Mg2MnO6W [R3, no. 146], at 600 K
functional: r2SCAN+U
upper cut-off frequency enclosing 50% of the integrated spectral thermal conductivity κ(ω): 62 cm-1
upper cut-off frequency enclosing 90% of the integrated spectral thermal conductivity κ(ω): 154 cm-1

Ba2F2Te [I4/mmm, no. 139], at 600 K
functional: r2SCAN+rVV10
upper cut-off frequency enclosing 50% of the integrated spectral thermal conductivity κ(ω): 50 cm-1
upper cut-off frequency enclosing 90% of the integrated spectral thermal conductivity κ(ω): 104 cm-1

BaAl4Sb2O12 [I4/m], at 300 K
functional: r²SCAN
upper cut-off frequency enclosing 50% of the integrated spectral thermal conductivity κ(ω): 71 cm-1
upper cut-off frequency enclosing 90% of the integrated spectral thermal conductivity κ(ω): 247 cm-1

Cd5HgO6 [C2/m, no. 12], at 300 K
functional: r²SCAN
upper cut-off frequency enclosing 50% of the integrated spectral thermal conductivity κ(ω): 46 cm-1
upper cut-off frequency enclosing 90% of the integrated spectral thermal conductivity κ(ω): 206 cm-1

F6NiSn [R-3, no. 148], at 600 K
functional: r2SCAN+U
upper cut-off frequency enclosing 50% of the integrated spectral thermal conductivity κ(ω): 62 cm-1
upper cut-off frequency enclosing 90% of the integrated spectral thermal conductivity κ(ω): 150 cm-1

Ca2Na3O6Ta [Fddd, no. 70], at 300 K
functional: r²SCAN
upper cut-off frequency enclosing 50% of the integrated spectral thermal conductivity κ(ω): 64 cm-1
upper cut-off frequency enclosing 90% of the integrated spectral thermal conductivity κ(ω): 174 cm-1

B6CrO18ScSr6 [R-3, no. 148], at 300 K
functional: r2SCAN+U
upper cut-off frequency enclosing 50% of the integrated spectral thermal conductivity κ(ω): 59 cm-1
upper cut-off frequency enclosing 90% of the integrated spectral thermal conductivity κ(ω): 164 cm-1

O7Si2SrZr [P2_1/c, no. 14], at 600 K
functional: r²SCAN
upper cut-off frequency enclosing 50% of the integrated spectral thermal conductivity κ(ω): 53 cm-1
upper cut-off frequency enclosing 90% of the integrated spectral thermal conductivity κ(ω): 207 cm-1

BiFeO4 [I4_1md, no. 109], at 300 K
functional: r2SCAN+U
upper cut-off frequency enclosing 50% of the integrated spectral thermal conductivity κ(ω): 64 cm-1
upper cut-off frequency enclosing 90% of the integrated spectral thermal conductivity κ(ω): 159 cm-1

InO6V2 [P-1, no. 2], at 300 K
functional: r2SCAN+U
upper cut-off frequency enclosing 50% of the integrated spectral thermal conductivity κ(ω): 61 cm-1
upper cut-off frequency enclosing 90% of the integrated spectral thermal conductivity κ(ω): 260 cm-1

tetragonal pentatantalum trisilicide, at 600 K
functional: r²SCAN
upper cut-off frequency enclosing 50% of the integrated spectral thermal conductivity κ(ω): 70 cm-1
upper cut-off frequency enclosing 90% of the integrated spectral thermal conductivity κ(ω): 157 cm-1

Ho2SiO4S [Pbcm], at 300 K
functional: r²SCAN
upper cut-off frequency enclosing 50% of the integrated spectral thermal conductivity κ(ω): 57 cm-1
upper cut-off frequency enclosing 90% of the integrated spectral thermal conductivity κ(ω): 213 cm-1

β-BaMo2O9Te, at 300 K
functional: r²SCAN
upper cut-off frequency enclosing 50% of the integrated spectral thermal conductivity κ(ω): 40 cm-1
upper cut-off frequency enclosing 90% of the integrated spectral thermal conductivity κ(ω): 283 cm-1

CoMn2TiO6 [R3], at 300 K
functional: r2SCAN+U
upper cut-off frequency enclosing 50% of the integrated spectral thermal conductivity κ(ω): 78 cm-1
upper cut-off frequency enclosing 90% of the integrated spectral thermal conductivity κ(ω): 192 cm-1

Mg2MnSbO6 [P1], at 600 K
functional: r2SCAN+U
upper cut-off frequency enclosing 50% of the integrated spectral thermal conductivity κ(ω): 85 cm-1
upper cut-off frequency enclosing 90% of the integrated spectral thermal conductivity κ(ω): 238 cm-1

Tm2Si2O7 [C2/m], at 300 K
functional: r²SCAN
upper cut-off frequency enclosing 50% of the integrated spectral thermal conductivity κ(ω): 60 cm-1
upper cut-off frequency enclosing 90% of the integrated spectral thermal conductivity κ(ω): 170 cm-1

ordered AlSb0.5As0.5 [I-42d, no. 122], at 600 K
functional: r2SCAN+rVV10
upper cut-off frequency enclosing 50% of the integrated spectral thermal conductivity κ(ω): 52 cm-1
upper cut-off frequency enclosing 90% of the integrated spectral thermal conductivity κ(ω): 106 cm-1

Ca2N3P [Cmce, no. 64], at 600 K
functional: r²SCAN
upper cut-off frequency enclosing 50% of the integrated spectral thermal conductivity κ(ω): 103 cm-1
upper cut-off frequency enclosing 90% of the integrated spectral thermal conductivity κ(ω): 418 cm-1

LiNbO3-type ZnGeO3 [R3c], at 600 K
functional: r²SCAN
upper cut-off frequency enclosing 50% of the integrated spectral thermal conductivity κ(ω): 79 cm-1
upper cut-off frequency enclosing 90% of the integrated spectral thermal conductivity κ(ω): 288 cm-1

pseudobrookite iron(III) titanate, at 600 K
functional: r2SCAN+U
upper cut-off frequency enclosing 50% of the integrated spectral thermal conductivity κ(ω): 71 cm-1
upper cut-off frequency enclosing 90% of the integrated spectral thermal conductivity κ(ω): 264 cm-1

Sm3(BO3)S3 [P-1], at 600 K
functional: r²SCAN
upper cut-off frequency enclosing 50% of the integrated spectral thermal conductivity κ(ω): 46 cm-1
upper cut-off frequency enclosing 90% of the integrated spectral thermal conductivity κ(ω): 118 cm-1

Sr3In2As4 [Pnnm], at 300 K
functional: r2SCAN+rVV10
upper cut-off frequency enclosing 50% of the integrated spectral thermal conductivity κ(ω): 41 cm-1
upper cut-off frequency enclosing 90% of the integrated spectral thermal conductivity κ(ω): 110 cm-1

AlCuFeO4 [P4_122, no. 91], at 300 K
functional: r2SCAN+U
upper cut-off frequency enclosing 50% of the integrated spectral thermal conductivity κ(ω): 54 cm-1
upper cut-off frequency enclosing 90% of the integrated spectral thermal conductivity κ(ω): 194 cm-1

Ba2O8Zr3 [C2/m, no. 12], at 600 K
functional: r²SCAN
upper cut-off frequency enclosing 50% of the integrated spectral thermal conductivity κ(ω): 50 cm-1
upper cut-off frequency enclosing 90% of the integrated spectral thermal conductivity κ(ω): 170 cm-1

Ca2MnGeO6 [P21/c], at 300 K
functional: r2SCAN+U
upper cut-off frequency enclosing 50% of the integrated spectral thermal conductivity κ(ω): 91 cm-1
upper cut-off frequency enclosing 90% of the integrated spectral thermal conductivity κ(ω): 249 cm-1

AuSO4 [P-1], at 300 K
functional: r2SCAN+rVV10
upper cut-off frequency enclosing 50% of the integrated spectral thermal conductivity κ(ω): 39 cm-1

K2SrCeSe4 [P2/m], at 300 K
functional: r2SCAN+rVV10
upper cut-off frequency enclosing 50% of the integrated spectral thermal conductivity κ(ω): 57 cm-1
upper cut-off frequency enclosing 90% of the integrated spectral thermal conductivity κ(ω): 121 cm-1

ordered KTe0.5S1.5 [P2_1/c, no. 14], at 300 K
functional: r2SCAN+rVV10
upper cut-off frequency enclosing 50% of the integrated spectral thermal conductivity κ(ω): 28 cm-1
upper cut-off frequency enclosing 90% of the integrated spectral thermal conductivity κ(ω): 89 cm-1

BaO8P2Zn2 [P2_1/c, no. 14], at 300 K
functional: r²SCAN
upper cut-off frequency enclosing 50% of the integrated spectral thermal conductivity κ(ω): 33 cm-1
upper cut-off frequency enclosing 90% of the integrated spectral thermal conductivity κ(ω): 91 cm-1

FRhSe [P3m1, no. 156], at 300 K
functional: r2SCAN+rVV10
upper cut-off frequency enclosing 50% of the integrated spectral thermal conductivity κ(ω): 78 cm-1
upper cut-off frequency enclosing 90% of the integrated spectral thermal conductivity κ(ω): 135 cm-1

AlBr6Ir [C2, no. 5], at 600 K
functional: r2SCAN+rVV10
upper cut-off frequency enclosing 50% of the integrated spectral thermal conductivity κ(ω): 37 cm-1
upper cut-off frequency enclosing 90% of the integrated spectral thermal conductivity κ(ω): 80 cm-1

AgCaF4 [I4/mcm, no. 140], at 300 K
functional: r²SCAN
upper cut-off frequency enclosing 50% of the integrated spectral thermal conductivity κ(ω): 52 cm-1
upper cut-off frequency enclosing 90% of the integrated spectral thermal conductivity κ(ω): 222 cm-1